DFT results

## zinc blende InP [No. 216], missing P atom (v(P))
HSE06 results
remark: shallow levels aren't counted
maximum stable charge: 3 e
lowest stable q: -1 e

## α-Al₂O₃, substitutional Mg impurity at the Al site complexed with a substitutional Y impurity at the Al site (Mg(Al)–Y(Al))
HSE06 results
remark: shallow levels aren't counted
maximum stable charge: 2 e
lowest stable q: -1 e

## zircon-type HfSiO₄, substitutional Al impurity at the Si site complexed with a Si-on-Hf antisite defect (Al(Si)–Si(Hf))
HSE06 results
remark: Al_Si–Si_Hf can rearrange into a lower defect; the host may rearrange around Al_Si–Si_Hf(+2); shallow levels aren't counted
maximum stable charge: 2 e

## zircon (ZrSiO₄), oxygen–silicon divacancy (v(O)–v(Si))
HSE06 results
remark: v_O–v_Si(+2) can rearrange into a lower defect; the host may rearrange around v_O–v_Si(+2); v_O–v_Si can rearrange into a lower defect; shallow levels aren't counted
maximum stable charge: 2 e

## rutile SnO₂, substitutional Ta impurity at the Sn site complexed with a substitutional Zn impurity at the Sn site (Ta(Sn)–Zn(Sn))
HSE06 results
remark: shallow levels aren't counted
maximum stable charge: 1 e
lowest stable q: -1 e

## zinc-blende GaAs [F-43m], Cu on Ga's site next to In on Ga's site
HSE06 results
remark: shallow levels aren't counted
maximum stable charge: 0 e
lowest stable q: -2 e

## monoclinic HfO2 [P21/c], N on O's site next to N on O's site
HSE06 results
remark: N_O–N_O(+6) may not be converged; shallow levels aren't counted
maximum stable charge: 6 e

## rutile GeO₂ [No. 136], substitutional Ga impurity at the Ge site complexed with a substitutional N impurity at the O site (Ga(Ge)–N(O))
HSE06 results
remark: Ga_Ge–N_O(+4) may not be converged; shallow levels aren't counted
maximum stable charge: 4 e

## hexagonal La₂O₃ [No. 164], substitutional Al impurity at the La site (Al(La))
HSE06 results
remark: shallow levels aren't counted
maximum stable charge: 1 e
lowest stable q: -1 e

## diamond cubic Si [No. 227], substitutional Ga dopant complexed with the Mn interstitial (Ga(Si)–Mnᵢ)
HSE06 results
remark: shallow levels aren't counted
maximum stable charge: 1 e
lowest stable q: 0 e

## zinc blende CdTe, substitutional Ga impurity at the Cd site complexed with a substitutional In impurity at the Cd site (Ga(Cd)–In(Cd))
HSE06 results
remark: shallow levels aren't counted
maximum stable charge: 2 e
lowest stable q: 0 e

## cubic Y2O3 [Ia-3], Ge on Y's site
HSE06 results
remark: shallow levels aren't counted
maximum stable charge: 1 e

## 2H-WSe₂, substitutional O impurity at the Se site complexed with a substitutional Ta impurity at the W site (O(Se)–Ta(W))
HSE06 results
remark: shallow levels aren't counted
maximum stable charge: 0 e
lowest stable q: -1 e

## InGaZnO₄ [No. 10], substitutional Hf impurity at the In site complexed with a missing Ga atom (Hf(In)–v(Ga)), atomically ordered alloy
HSE06 results
remark: Hf_In–v_Ga(+3) can rearrange into a lower defect; the host may rearrange around Hf_In–v_Ga(+3); Hf_In–v_Ga can rearrange into a lower defect; shallow levels aren't counted
maximum stable charge: 3 e

## Ge-I, substitutional Ga dopant complexed with a substitutional N dopant (Ga(Ge)–N(Ge))
HSE06 results
remark: shallow levels aren't counted
maximum stable charge: 0 e
lowest stable q: -2 e

## sinoite (Si₂N₂O), oxygen–silicon divacancy (v(O)–v(Si))
HSE06 results
remark: the host may rearrange around v_O–v_Si(+2); a lower state of v_O–v_Si(+2) may be missing; shallow levels aren't counted
maximum stable charge: 2 e